Simulation summary

- Ca3Rh2Ga4 [C2/m]: DFT (r2SCAN) energy above hull (E_hull) 61 meV/atom, cohesive energy 3.81 eV atom⁻¹, density of states at the Fermi level 0.39 per eV per atom, unenhanced Sommerfeld coefficient γ 8.28 mJ/(mol K²), D_calc 5.32 g/cm3
- Y2Ni3RuGe4 [P-4m2]: DFT (r2SCAN) energy above hull (E_hull) 0.0 meV/atom, cohesive energy 5.12 eV atom⁻¹, density of states at the Fermi level 0.34 per eV per atom, unenhanced Sommerfeld coefficient γ 8.1 mJ/(mol K²), D_calc 7.69 g/cm3
- La5Pd2In [I4/mcm]: DFT (r2SCAN) energy above hull (E_hull) 17 meV/atom, cohesive energy 4.38 eV atom⁻¹, density of states at the Fermi level 0.83 per eV per atom, unenhanced Sommerfeld coefficient γ 15.68 mJ/(mol K²), D_calc 7.08 g/cm3
- Mg14NbSb [Amm2]: DFT (r2SCAN) energy above hull (E_hull) 113 meV/atom, cohesive energy 2.03 eV atom⁻¹, density of states at the Fermi level 0.40 per eV per atom, unenhanced Sommerfeld coefficient γ 15.0 mJ/(mol K²), D_calc 2.62 g/cm3, DFT+SOC formation energy 0.029 eV atom⁻¹
- BaSr2Ag2 [P4/mbm]: DFT (r2SCAN) energy above hull (E_hull) 29 meV/atom, cohesive energy 2.48 eV atom⁻¹, density of states at the Fermi level 0.56 per eV per atom, unenhanced Sommerfeld coefficient γ 6.60 mJ/(mol K²), D_calc 4.86 g/cm3
- NbCrGe [P-62m]: DFT (r2SCAN) energy above hull (E_hull) 3 meV/atom, cohesive energy 4.90 eV atom⁻¹, density of states at the Fermi level 0.76 per eV per atom, unenhanced Sommerfeld coefficient γ 5.37 mJ/(mol K²), D_calc 7.75 g/cm3
- rock-salt CdTe [Fm-3m]: r²SCAN+rVV10 energy above hull (E_hull) 119 meV/atom, cohesive energy 2.31 eV atom⁻¹, density of states at the Fermi level 0.42 per eV per atom, unenhanced Sommerfeld coefficient γ 2.00 mJ/(mol K²), D_calc 7.22 g/cm3, DFT+SOC formation energy -0.393 eV atom⁻¹; vs observed: CdTe (F-43m): cohesive energy = 96 kcal/mol (four-coordinate structure), formation enthalpy = -24.3 kcal/mol, or -0.5269 eV/atom (298 K); CdTe (zincblende, F-43m): density = 5.87 g/cm³
- DyPaPo4 [Imm2]: r²SCAN+rVV10 energy above hull (E_hull) 0.0 meV/atom, density of states at the Fermi level 0.21 per eV per atom, unenhanced Sommerfeld coefficient γ 3.00 mJ/(mol K²), D_calc 10.38 g/cm3, total magnetic moment μ_tot excluding 4f electrons 0.00 μB per formula unit, DFT+SOC formation energy -0.823 eV atom⁻¹
- TiRuPtAl [I-4m2]: DFT (r2SCAN) energy above hull (E_hull) 0.0 meV/atom, cohesive energy 6.04 eV atom⁻¹, density of states at the Fermi level 0.24 per eV per atom, unenhanced Sommerfeld coefficient γ 2.28 mJ/(mol K²), D_calc 10.73 g/cm3, DFT+SOC formation energy -0.973 eV atom⁻¹
- NbPt [P4/mmm]: DFT (r2SCAN) energy above hull (E_hull) 0.0 meV/atom, cohesive energy 6.77 eV atom⁻¹, density of states at the Fermi level 0.56 per eV per atom, unenhanced Sommerfeld coefficient γ 2.64 mJ/(mol K²), D_calc 14.8 g/cm3, DFT+SOC formation energy -0.705 eV atom⁻¹
- HfCo6As4 [P-6m2]: DFT (r2SCAN) energy above hull (E_hull) 75 meV/atom, cohesive energy 4.46 eV atom⁻¹, density of states at the Fermi level 0.32 per eV per atom, unenhanced Sommerfeld coefficient γ 8.4 mJ/(mol K²), D_calc 9.71 g/cm3, DFT+SOC formation energy -0.260 eV atom⁻¹
- SrCuBi [P6_3/mmc]: r²SCAN+rVV10 energy above hull (E_hull) 40 meV/atom, cohesive energy 3.51 eV atom⁻¹, density of states at the Fermi level 0.012 per eV per atom, unenhanced Sommerfeld coefficient γ 0.09 mJ/(mol K²), D_calc 7.34 g/cm3, DFT+SOC formation energy -0.615 eV atom⁻¹
- Pt8ZnB2 [C2/m]: DFT (r2SCAN) energy above hull (E_hull) 97 meV/atom, cohesive energy 5.60 eV atom⁻¹, density of states at the Fermi level 0.42 per eV per atom, unenhanced Sommerfeld coefficient γ 11.0 mJ/(mol K²), D_calc 17.9 g/cm3, DFT+SOC formation energy -0.171 eV atom⁻¹
- TiNb6Pt [Amm2]: DFT (r2SCAN) energy above hull (E_hull) 51 meV/atom, cohesive energy 6.36 eV atom⁻¹, density of states at the Fermi level 0.96 per eV per atom, unenhanced Sommerfeld coefficient γ 18.16 mJ/(mol K²), D_calc 9.62 g/cm3, DFT+SOC formation energy -0.241 eV atom⁻¹
- Hf6Co7Ga16 [Fm-3m]: DFT (r2SCAN) energy above hull (E_hull) 60 meV/atom, cohesive energy 4.39 eV atom⁻¹, density of states at the Fermi level 0.60 per eV per atom, unenhanced Sommerfeld coefficient γ 41.2 mJ/(mol K²), D_calc 10.19 g/cm3, DFT+SOC formation energy -0.369 eV atom⁻¹
- Mn6Ga2CN [Fm-3m]: DFT (r2SCAN) energy above hull (E_hull) 0.0 meV/atom, cohesive energy 4.06 eV atom⁻¹, density of states at the Fermi level 0.28 per eV per atom, unenhanced Sommerfeld coefficient γ 6.6 mJ/(mol K²), D_calc 6.64 g/cm3
- V4ZnAl [P4/mmm]: DFT (r2SCAN) energy above hull (E_hull) 124 meV/atom, cohesive energy 4.05 eV atom⁻¹, density of states at the Fermi level 0.54 per eV per atom, unenhanced Sommerfeld coefficient γ 7.62 mJ/(mol K²), D_calc 5.86 g/cm3
- La3Sb2S [P-3m1]: r²SCAN+rVV10 energy above hull (E_hull) 31 meV/atom, cohesive energy 5.36 eV atom⁻¹, density of states at the Fermi level 0.35 per eV per atom, unenhanced Sommerfeld coefficient γ 4.92 mJ/(mol K²), D_calc 6.09 g/cm3, DFT+SOC formation energy -1.807 eV atom⁻¹
- Hf6VBi2 [P-62m]: DFT (r2SCAN) energy above hull (E_hull) 55 meV/atom, cohesive energy 5.42 eV atom⁻¹, density of states at the Fermi level 0.51 per eV per atom, unenhanced Sommerfeld coefficient γ 10.89 mJ/(mol K²), D_calc 12.88 g/cm3, DFT+SOC formation energy -0.136 eV atom⁻¹
- Y2AuGe [Amm2]: DFT (r2SCAN) energy above hull (E_hull) 0.0 meV/atom, cohesive energy 4.88 eV atom⁻¹, density of states at the Fermi level 0.31 per eV per atom, unenhanced Sommerfeld coefficient γ 2.88 mJ/(mol K²), D_calc 7.82 g/cm3, DFT+SOC formation energy -1.010 eV atom⁻¹
- Sn3Te2S [C2/c]: r²SCAN+rVV10 energy above hull (E_hull) 68 meV/atom, cohesive energy 3.38 eV atom⁻¹, density of states at the Fermi level 0.002 per eV per atom, unenhanced Sommerfeld coefficient γ 0.030 mJ/(mol K²), D_calc 6.09 g/cm3, DFT+SOC formation energy -0.282 eV atom⁻¹
- LaHfPd4Al2 [P-6m2]: DFT (r2SCAN) energy above hull (E_hull) 31 meV/atom, cohesive energy 5.07 eV atom⁻¹, density of states at the Fermi level 0.68 per eV per atom, unenhanced Sommerfeld coefficient γ 12.88 mJ/(mol K²), D_calc 8.83 g/cm3, DFT+SOC formation energy -0.839 eV atom⁻¹
- HfTiZn2 [Fm-3m]: DFT (r2SCAN) energy above hull (E_hull) 31 meV/atom, cohesive energy 3.72 eV atom⁻¹, density of states at the Fermi level 0.22 per eV per atom, unenhanced Sommerfeld coefficient γ 2.12 mJ/(mol K²), D_calc 9.01 g/cm3, DFT+SOC formation energy -0.222 eV atom⁻¹
- Y12Co6Si [Im-3]: DFT (r2SCAN) energy above hull (E_hull) 47 meV/atom, cohesive energy 4.48 eV atom⁻¹, density of states at the Fermi level 0.52 per eV per atom, unenhanced Sommerfeld coefficient γ 23.2 mJ/(mol K²), D_calc 5.36 g/cm3